Simulation summary

Task: estimate the PBEsol result for KBiO2 in No. 15.
Answer: unit cell volume (Z = 4) 300.1 Å³

Task: estimate the r²SCAN result for Ge5C in No. 119.
Answer: unit cell volume 226.6 Å³ and number of formula units Z 2

Task: estimate the r²SCAN result for GaGe2Si4As in No. 82.
Answer: unit cell volume 342.6 Å³ and number of formula units Z 2

Task: estimate the r2SCAN+U result for YbV4O8 in P21/c.
Answer: unit cell volume (Z = 4) 562.6 Å³ and volume per atom 10.82 Å³

Task: estimate the SevenNet-l3i5 (machine-learned potential) result for NdFeCoGe2 in No. 119.
Answer: unit cell volume 167.7 Å³ and number of atoms in the cell 10

Q: What does PBE give for LaSc2N3 in No. 164?
A: The unit cell volume is 82.12 Å³, the number of formula units Z is 1 and the volume per atom is 13.69 Å³.

Q: What does PBEsol give for Pb7Si4C3 in No. 160?
A: The unit cell volume (hexagonal axes, 42 atoms) is 995.0 Å³ and the volume per atom is 23.69 Å³.

Task: estimate the LDA result for WO3 in Pm-3m.
Answer: unit cell volume (4 atoms) 53.31 Å³

Task: estimate the GFN1-xTB (tight binding) result for ordered In0.5Ga0.25Al0.25N in No. 156.
Answer: unit cell volume 238.4 Å³, number of atoms in the cell 16 and volume per atom 14.90 Å³

Task: estimate the MACE-MPA-0 (machine-learned potential) result for AgZrP2 in No. 129.
Answer: unit cell volume 133.5 Å³, number of formula units Z 2 and volume per atom 16.69 Å³

Task: estimate the HSE06+D3 result for Sb2Se3 in No. 166.
Answer: unit cell volume (hexagonal axes) 381.4 Å³ and number of atoms in the cell 15

Task: estimate the PBE0 result for orthorhombic K3SbS4.
Answer: unit cell volume (32 atoms) 964.5 Å³ and volume per atom 30.14 Å³